First-principles data

formula; space group; method; result
Sc3Al2B2; Cmmm; r²SCAN; "elongation of the Wulff polyhedron 1.02; equilibrium morphology flatness 1.179; dominant facet family's share of the equilibrium crystal shape (ECS) area 25 %; Wulff-shape surface energy Σγ_hkl A_hkl/ΣA_hkl 1.80 J/m²; formation energy of a 5 nm nanoparticle -0.419 eV atom⁻¹; equilibrium morphology sphericity 0.94"
BaNi2Si; Pmmn, #59; r²SCAN; "elongation of the Wulff polyhedron 1.02; equilibrium morphology flatness 1.89; dominant facet family's share of the equilibrium crystal shape (ECS) area 42 %; Wulff-shape surface energy Σγ_hkl A_hkl/ΣA_hkl 0.86 J/m²; formation energy of a 5 nm nanoparticle -0.318 eV atom⁻¹; equilibrium morphology sphericity 0.86"
YPd2Ga; Pnma; r²SCAN; "elongation of the Wulff polyhedron 1.04; equilibrium morphology flatness 1.05; dominant facet family's share of the equilibrium crystal shape (ECS) area 22 %; Wulff-shape surface energy Σγ_hkl A_hkl/ΣA_hkl 1.346 J/m²; formation energy of a 5 nm nanoparticle -0.731 eV atom⁻¹; equilibrium morphology sphericity 0.97"
YZrBi; I4/mmm, #139; r2SCAN+rVV10; "elongation of the Wulff polyhedron 1; equilibrium morphology flatness 1.201; dominant facet family's share of the equilibrium crystal shape (ECS) area 49 %; Wulff-shape surface energy Σγ_hkl A_hkl/ΣA_hkl 1.17 J/m²; formation energy of a 5 nm nanoparticle -0.457 eV atom⁻¹; equilibrium morphology sphericity 0.92"
Ca7AgCu6O12Cl4; Amm2, #38; r2SCAN+rVV10; "elongation of the Wulff polyhedron 1.02; equilibrium morphology sphericity 0.65; formation energy of a 5 nm nanoparticle -1.920 eV atom⁻¹"
Sb8Te3; R-3m, #166; r2SCAN+D4; "elongation of the Wulff polyhedron 1; equilibrium morphology flatness 2.3; dominant facet family's share of the equilibrium crystal shape (ECS) area 53 %; Wulff-shape surface energy Σγ_hkl A_hkl/ΣA_hkl 0.30 J/m²; formation energy of a 5 nm nanoparticle 0.039 eV atom⁻¹"
Ta2GaC MAX phase; P63/mmc, #194; r2SCAN+rVV10; "elongation of the Wulff polyhedron 1.2; equilibrium morphology flatness 1; dominant facet family's share of the equilibrium crystal shape (ECS) area 47 %; Wulff-shape surface energy Σγ_hkl A_hkl/ΣA_hkl 2.63 J/m²; formation energy of a 5 nm nanoparticle -0.300 eV atom⁻¹; equilibrium morphology sphericity 0.94"
CsHf12In3Bi3; Amm2, #38; r2SCAN+rVV10; "elongation of the Wulff polyhedron 1; equilibrium morphology flatness 3.04; dominant facet family's share of the equilibrium crystal shape (ECS) area 59 %; Wulff-shape surface energy Σγ_hkl A_hkl/ΣA_hkl 0.85 J/m²; formation energy of a 5 nm nanoparticle 0.030 eV atom⁻¹; equilibrium morphology sphericity 0.75"
Tm5In3; P63/mcm, #193; r²SCAN; "elongation of the Wulff polyhedron 1; equilibrium morphology flatness 1.19; dominant facet family's share of the equilibrium crystal shape (ECS) area 25 %; Wulff-shape surface energy Σγ_hkl A_hkl/ΣA_hkl 1.15 J/m²; equilibrium morphology sphericity 0.97; relative area of the {0001} form in the equilibrium morphology 1 %"
Sc2ZnN; Cmcm, #63; r²SCAN; "elongation of the Wulff polyhedron 1.11; equilibrium morphology flatness 1.019; dominant facet family's share of the equilibrium crystal shape (ECS) area 48 %; Wulff-shape surface energy Σγ_hkl A_hkl/ΣA_hkl 1.46 J/m²; formation energy of a 5 nm nanoparticle -1.054 eV atom⁻¹; equilibrium morphology sphericity 0.90"
CsPr(CO3)2; P-1, #2; r2SCAN+rVV10; "elongation of the Wulff polyhedron 1.71; equilibrium morphology flatness 1.16; dominant facet family's share of the equilibrium crystal shape (ECS) area 28 %; Wulff-shape surface energy Σγ_hkl A_hkl/ΣA_hkl 0.49 J/m²; formation energy of a 5 nm nanoparticle -2.270 eV atom⁻¹; equilibrium morphology sphericity 0.86"
ordered InSb0.75P0.25; Pmm2, #25; r2SCAN+rVV10; "elongation of the Wulff polyhedron 1.03; equilibrium morphology flatness 1.01; dominant facet family's share of the equilibrium crystal shape (ECS) area 62 %; Wulff-shape surface energy Σγ_hkl A_hkl/ΣA_hkl 0.59 J/m²; formation energy of a 5 nm nanoparticle -0.060 eV atom⁻¹; equilibrium morphology sphericity 0.92"